Simulation summary

tetragonal Sc5Co2Ni [I4/mcm] / DFT (r2SCAN) / net magnetic moment μ: 0.04 Bohr magnetons per atom
NaY3SiS7 [P63] / DFT (r2SCAN) (remark: signs depend on the cell's orientation) / second-harmonic generation coefficient d33: 5.50 pm/V / second-harmonic generation coefficient d31: -0.47 pm/V
SrAu4Ag [F-43m] / DFT (PBEsol) / ΔHf: -0.39 eV atom⁻¹
KAs (001) [P212121]/BaTiO3 (100) [P4mm] / r2SCAN+rVV10 with HSE06 band edges / barrier height for holes going from KAs to BaTiO3: 3.12 eV / barrier height for electrons going from BaTiO3 to KAs: 1.18 eV